Calculated properties

| compound | space group | case | method | remark | result |
|---|---|---|---|---|---|
| cubic NaH(100) covered by tetragonal NbO2(101) | - | - | r2SCAN+rVV10 | - | W_sep 0.80 J m⁻²; shortest interatomic distance across the interface 1.90 Å; interfacial dipole shift 2.79 eV |
| BaAg2NiF6 | P21/c, No. 14 | - | r2SCAN+U | - | average Bader volume of Ag 19.3 Å^3; average Bader volume of Ba 23.7 Å^3; average Bader volume of Ni 8.8 Å^3; average Bader volume of F 13.6 Å^3 |
| Hf2N2S | Immm, No. 71 | phosphorus substituting for sulfur (PS), in the growth that favours it most | r2SCAN with HSE06 band edges | - | defect formation enthalpy with the Fermi energy at midgap 0.31 eV |
| K2MoO3S | C2/m | - | r²SCAN | - | elastic tensor component C46 -3.5 GPa |
| cubic CaF2 | - | calcium-site vacancy adjacent to hydrogen at an interstitial site (V_Ca–H_i) | HSE | - | metastable ε(-/2-) − Ev 8.30 eV; metastable Ec − ε(-/2-) 1.15 eV |
| CsCuRhF6 | Imma | - | r2SCAN+U | - | cesium electric field gradient (Vzz) 4.54 ×10²¹ V/m²; electric field gradient asymmetry η at the cesium nucleus 0.04; magnitude of CQ(Cs) 0.377 MHz; Cs NQR frequency ν_NQR (highest line) 0.081 MHz; copper electric field gradient (Vzz) 29.1 ×10²¹ V/m²; electric field gradient asymmetry η at the copper nucleus 0.03 |
| rutile SnO2 | - | boron substituting for tin (BSn) | DD-RSH-CAM | - | 0–0 transition energy for electron capture starting from charge state 0 1.40 eV; dFC (electron capture, initial charge state 0) 1.35 eV; mean phonon energy of the q → q − 1 electron-capture transition with q = 0 62 meV; lower limit of the Huang-Rhys parameter for electron capture at q = 0 21.8; classical electron capture barrier ΔEb (initial charge 0) 0.00 eV |
| Cu3PdSbSe5 | P4mm, No. 99 | - | r2SCAN+rVV10 | - | volume 19.6 A^3/atom |
| Sc3RhGa2AlSn2 | Amm2 | - | r²SCAN | - | bulk resistivity times mean free path along the axis where the product is largest 30.2 ×10⁻¹⁶ Ω m² |
| Ba2VO4 | I4/mmm, No. 139 | - | r²SCAN | without LO-TO splitting | maximum zone-center phonon frequency (no LO-TO splitting) 558 cm⁻¹ |
| orthorhombic Cs2S(101) covered by InSe(0001) [P63/mmc] | - | - | r2SCAN+rVV10 | - | W_sep 0.196 J m⁻²; shortest interatomic distance across the interface 3.51 Å; interfacial dipole shift 1.91 eV |
| GaAl2PAs2 | Immm, No. 71 | - | HSE | - | calculated electronic band gap 0.00 eV |
| calcite LuBO3 | R-3c | - | r²SCAN | - | formation energy -3.32 eV/atom |
| PdGeS3 | C2/m, No. 12 | palladium interstitial (Pd_i) | HSE | further charges may be stable | ε(2+/+) − Ev 0.11 eV; Ec − ε(2+/+) 2.11 eV; ε(+/0) − Ev 1.08 eV; Ec − ε(+/0) 1.15 eV |
| Ag8TiS6 | Pmn21, No. 31 | - | r²SCAN | - | formation energy relative to the convex hull 0.0 meV atom⁻¹; cohesive energy (E_coh) 3.43 eV/atom; theoretical density 6.01 g cm⁻³ |
| Bi2O2(TeO3) | Aem2, No. 39 | - | Meep, on r2SCAN+rVV10 with the gap of HSE06 | - | metalens zone efficiency at 532 nm 49 % |